Computed values

[AM05] Al4NP2Sb [P-4m2], +1.6% biaxial strain in the (110) plane (remark: doubtful: the gap is so narrow that the bands may be crossed or inverted): calculated smallest direct gap = 0.042 eV